Calculated properties

Calculations on CrO2Cl2 (space group P21, No. 4) (at 0.5 GPa) with MACE-MPA-0+D3(BJ) (machine-learned potential) yield a volume of 20.9 Å³/atom. Calculations on TbPr2Na3Te6 (space group C2/m, No. 12) with HSE06 (remark: 4f levels left out) yield a calculated least direct gap of 2.29 eV, a calculated band gap with spin-orbit coupling of 1.43 eV and a calculated least direct gap with spin-orbit coupling of 2.19 eV. With r2SCAN, we obtain for Li5Ca9B7O21F2 (space group P1, No. 1) a mean electron mass of 0.60 m_e. Calculations on Al4NiFe2 (space group I4/mmm, No. 139) with r2SCAN yield an interband ε2 (0.5 eV) of 35, an interband ε2 (0.75 eV) of 42, an interband ε2 (1 eV) of 51, an interband ε2 (1.25 eV) of 53, an interband ε2 (1.5 eV) of 37 and an interband ε2 (2 eV) of 20. Calculations on Cd8Se7Te (space group Pm, No. 6) with HISS yield a calculated widest gap near the Fermi level of 1.821 eV and a calculated gap between filled and empty levels of 1.821 eV. Calculations on RuSrSbO6 (space group P312, No. 149) (at 600 K) with r2SCAN yield a lattice thermal conductivity within one 100 nm grain (a) of 3.9 W/(m K), a lattice thermal conductivity within one 100 nm grain (b) of 3.9 W/(m K) and a lattice thermal conductivity within one 100 nm grain (c) of 1.7 W/(m K). Calculations on Cd2GeSiP4 (space group I-4, No. 82) (temperature: 600, bands: hse06, carriers: holes, doping: 19) with AMSET without the carriers' screening of phonons (r2SCAN's bands fitted to HSE06's, without spin-orbit coupling) yield a mobility of holes at 600 K by AMSET of 57 cm²/(V s), a mobility of holes at 600 K by AMSET along the second-best axis of 51 cm²/(V s), a share of polar phonons in the pure crystal's scattering of holes at 600 K of 93 %, a rate at which polar phonons scatter holes in the pure crystal at 600 K of 51.5 per ps, a mobility with 10¹⁹ holes per cm³ at 600 K by AMSET of 39 cm²/(V s) and a conductivity with 10¹⁹ holes per cm³ at 600 K by AMSET of 62 S/cm. With WC, we obtain for AuCsC2 (space group P42/mmc, No. 131) (remark: doubtful: it includes the strain energy of another functional's geometry) an energy of formation of 0.22 eV/atom. Calculations on a configurationally random alloy of Sr2Co0.5Ca0.5WO6 (space group P-1, No. 2) with HSE06 yield a calculated band gap of 3.57 eV. Calculations on Hg2Cd5S4Se3 (space group R3m) with PET-OMAD-S (machine-learned potential) yield a bulk modulus of 55 GPa. Calculations on V2Ho5O12 (space group P-1, No. 2) with r2SCAN+U (remark: 4f levels left out) yield a calculated least direct gap of 1.07 eV. With r2SCAN, we obtain for Ni12FeAs3 (space group P4/mmm, No. 123) a volume of 11.2 Å³/atom. With r2SCAN, we obtain for Pt3B (space group P6322) an interband ε2 (0.5 eV) of 63, an interband ε2 (0.75 eV) of 74, an interband ε2 (1 eV) of 39, an interband ε2 (1.25 eV) of 28, an interband ε2 (1.5 eV) of 24 and an interband ε2 (2 eV) of 17. With r2SCAN, we obtain for coldwellite (Ag2Pd3S) a highest mode slope of 6.4 cm-1/GPa, a highest mode Gruneisen parameter of 2.01, a least Gruneisen parameter of modes from 50 cm-1 of 0.6 and a bulk modulus of 124 GPa. Calculations on K2PaWO6 (space group Fm-3m) with r2SCAN yield a field gradient Vzz (K) of 0.00 ×10²¹ V/m², a field gradient Vzz (Pa) of 0.00 ×10²¹ V/m², a field gradient Vzz (W) of 0.00 ×10²¹ V/m², a field gradient Vzz (O) of 1.66 ×10²¹ V/m², a field gradient's asymmetry (O) of 0.00 and a quadrupole coupling size (O) of 1.03 MHz. Calculations on Ca4TeSe3 (space group Pm-3m, No. 221) with HSEsol+SOC yield a calculated band gap of 2.51 eV. With r2SCAN, we obtain for Hf8C4N (space group R-3m, No. 166) a states at Fermi level with spin-orbit coupling of 0.35 per eV per atom and a cohesive energy with spin-orbit coupling of 7.44 eV/atom. Calculations on Al20MgLi2 (space group I4/mmm, No. 139) (pair: Al Li) with a learned potential yield a cost of the cheapest exchange of two atoms by a learned potential, in cells that it relaxed and DFT didn't of -0.29 eV and a height of the lowest other order in the smallest cells, or in any if it lies clearly below the crystal, by a learned potential, in cells that it relaxed and DFT didn't of -8 meV per atom. Calculations on Al2La4Ca (space group R-3m, No. 166) with r2SCAN yield a volume of 31.8 Å³/atom. As measured, AlN (P63mc) has a cohesive energy of 5.76 eV per atom (heats of formation). As measured, AlN (point group 6mm, P63mc) has a density of 3.26 g/cm³. With r2SCAN, we obtain for AlN (aluminium nitride) (space group R3m, No. 160) an energy above hull of 16 meV/atom, a cohesive energy of 5.81 eV/atom and a density of 3.26 g/cm³. With r2SCAN+rVV10, we obtain for Na2MnScTe4 (space group P2/m) a nearest neighbours (Mn–Te) of 2.84 Å, a nearest neighbours (Sc–Te) of 2.90 Å and a nearest neighbours (Na–Te) of 3.15 Å. With r2SCAN, we obtain for IrNi3 (space group I4/mmm, No. 139) a magnetisation of 0.77 T and a spin polarisation at Fermi level of -50 %. Calculations on a cubic Rb2PtCl6(110)/cubic BaZrO3(110) junction with r2SCAN+rVV10 yield a work of separation of 0.307 J/m², a shortest distance across of 2.83 Å and an interface dipole of 0.0416 eV. Calculations on V2GaNa3O4 (space group R-3m, No. 166) with r2SCAN yield an energy of formation of -1.90 eV/atom. With r2SCAN, we obtain for Cu8As (space group I4/mmm) an energy of formation of 0.03 eV/atom. Calculations on Pd4CaAs2 (space group P42/mnm, No. 136) with r2SCAN yield a reflectance (450 nm) of 48 %, a reflectance (550 nm) of 55 %, a reflectance (633 nm) of 60 % and a reflectance (650 nm) of 60 %. Calculations on CrPoBr (space group P3m1, No. 156) with r2SCAN+rVV10 yield a volume of 27.8 Å³/atom. With r2SCAN, we obtain for AgRuS2O8 (space group C2/m, No. 12) an electrons per atom (filled shells, Ag 4d) of 9.9, a band centre from the valence band top (filled shells, Ag 4d) of -1.70 eV, an electrons per atom (filled shells, Ru 4d) of 6.3, a band centre from the valence band top (filled shells, Ru 4d) of -2.29 eV, an electrons per atom (filled shells, S 3p) of 1.2 and a band centre from the valence band top (filled shells, S 3p) of -8.26 eV. With r2SCAN + spin-orbit coupling, we obtain for p-type transport in ZnTe (zinc telluride) (space group Cmcm, No. 63) (remark: The undoped crystal's own electrons and holes change the coefficient by 10 μV/K or more up to 10²¹ per cm³ at 300 K, up to 10²¹ at 600 K and up to 10²¹ at 900 K, and the second set's often at heavier doping and lower temperature too. Those values hang on the overlap, and on giving electrons and holes the same relaxation time. r2SCAN can close a real gap) a Seebeck coefficient at 900 K (doping 1e+18 per cm³) of 20 μV/K, a Seebeck coefficient at 900 K (doping 1e+19 per cm³) of 20 μV/K, a Seebeck coefficient at 900 K (doping 1e+20 per cm³) of 20 μV/K and a Seebeck coefficient at 900 K (doping 1e+21 per cm³) of 20 μV/K. With r2SCAN shifted to the HSE06 gap, we obtain for Ta2UO8 (space group C2/m, No. 12) a refractive index at long wavelengths of 2.18, an electronic permittivity of 4.75, a refractive index at 589 nm of 2.24, a birefringence at long wavelengths of 0.167, a birefringence at 589 nm of 0.167 and a Abbe number of 28. With r2SCAN+rVV10, we obtain for Cu2CrV3S8 (space group R-3m) a volume of 16.9 Å³/atom. Calculations on CuKTe (space group P-6m2, No. 187) with PBEsol yield a mean electron mass of 0.10 m_e.